Computed values

Within PET-OMAD-S (machine-learned potential), ZnHgBeTe3 (P3m1) is found to have a wavenumber of the lowest-lying optical phonon at the Brillouin zone centre (negative if imaginary) of 18.11 cm⁻¹.
When unstrained AlP (zincblende, F-43m) is measured, the thermal conductivity is 90 W/(m K) (298 K). Within PET-OMAD-S (machine-learned potential), zinc-blende aluminum phosphide ((110) in-plane biaxial strain of -1.6%) is found to have a wavenumber of the lowest-lying optical phonon at the Brillouin zone centre (negative if imaginary) of 440.3 cm⁻¹, a mean phonon thermal conductivity κph at a temperature of 300 K of 86.95 W m-1 K-1 and a Tr(κL)/3 at 300 K with zero isotopic mass variance of 86.95 W m-1 K-1.
Within PBEsol, AlB2N2P (I-4m2) (-2.4% uniaxial deformation along [100]) is found to have a wavenumber of the lowest-lying optical phonon at the Brillouin zone centre (negative if imaginary) of 276.8 cm⁻¹, a mean phonon thermal conductivity κph at a temperature of 300 K of 89.70 W m-1 K-1, a phonon thermal conductivity κph in the plane normal to c at 300 K of 99.96 W m-1 K-1 and a Tr(κL)/3 at 300 K with zero isotopic mass variance of 92.81 W m-1 K-1.
Hf2WCN2 (P3m1) was studied in r2SCAN, where its wavenumber of the lowest-lying optical phonon at the Brillouin zone centre (negative if imaginary) equals 82.95 cm⁻¹.
hcp ruthenium (P63/mmc) (under 6 GPa) was studied in GFN1-xTB (tight binding), where its wavenumber of the lowest-lying optical phonon at the Brillouin zone centre (negative if imaginary) equals 166.9 cm⁻¹.
Within GFN1-xTB (tight binding), wurtzite boron phosphide is found to have a wavenumber of the lowest-lying optical phonon at the Brillouin zone centre (negative if imaginary) of 191.6 cm⁻¹.
KCuTe (P4/nmm) was studied in r²SCAN+D3(BJ), where its wavenumber of the lowest-lying optical phonon at the Brillouin zone centre (negative if imaginary) equals -30.29 cm⁻¹.
Experiment gives HfNiSn (half-Heusler, MgAgAs type, F-43m) at ambient pressure a thermal conductivity of 7 W/(m K) (298 K). hafnium nickel tin half-Heusler (under 12 GPa) was studied in PBEsol, where its wavenumber of the lowest-lying optical phonon at the Brillouin zone centre (negative if imaginary) equals 195.6 cm⁻¹, its mean phonon thermal conductivity κph at a temperature of 300 K equals 26.50 W m-1 K-1 and its Tr(κL)/3 at 300 K with zero isotopic mass variance equals 27.50 W m-1 K-1.
Within PBE, MgZnO2 (R-3m) (-0.75% biaxial strain in the (0001) plane) is found to have a wavenumber of the lowest-lying optical phonon at the Brillouin zone centre (negative if imaginary) of 152.9 cm⁻¹.
As measured, unstrained GaAs (F-43m) has a thermal conductivity of 0.46 W/(cm K) (high resistivity). Within PBEsol, zinc-blende gallium arsenide (-2.4% uniaxial deformation along [110]) is found to have a wavenumber of the lowest-lying optical phonon at the Brillouin zone centre (negative if imaginary) of 268.5 cm⁻¹, a mean phonon thermal conductivity κph at a temperature of 300 K of 36.96 W m-1 K-1 and a Tr(κL)/3 at 300 K with zero isotopic mass variance of 37.79 W m-1 K-1.
Within PET-OMAD-S (machine-learned potential), ScInAlN3 (P3m1) is found to have a wavenumber of the lowest-lying optical phonon at the Brillouin zone centre (negative if imaginary) of 132.8 cm⁻¹, a mean phonon thermal conductivity κph at a temperature of 300 K of 9.138 W m-1 K-1, a phonon thermal conductivity κph in the plane normal to c at 300 K of 9.531 W m-1 K-1, a lattice thermal conductivity κL along c at 300 K of 8.352 W m-1 K-1 and a Tr(κL)/3 at 300 K with zero isotopic mass variance of 9.145 W m-1 K-1.
CaF2 (Fm-3m) was studied in r²SCAN+rVV10, where its wavenumber of the lowest-lying optical phonon at the Brillouin zone centre (negative if imaginary) equals 284.3 cm⁻¹.
Al6Ag (R-3) was studied in r2SCAN, where its wavenumber of the lowest-lying optical phonon at the Brillouin zone centre (negative if imaginary) equals 106.6 cm⁻¹.
Within PBE, C15 Au2Na ((001) in-plane biaxial strain of -1.5%) is found to have a wavenumber of the lowest-lying optical phonon at the Brillouin zone centre (negative if imaginary) of 54.10 cm⁻¹.
In5Ga3Te3Se5 (Cm) was studied in SevenNet-l3i5+D3(BJ) (machine-learned potential), where its wavenumber of the lowest-lying optical phonon at the Brillouin zone centre (negative if imaginary) equals 15.16 cm⁻¹.
NbTaC2 (P4/mmm) was studied in PBE, where its wavenumber of the lowest-lying optical phonon at the Brillouin zone centre (negative if imaginary) equals 174.0 cm⁻¹.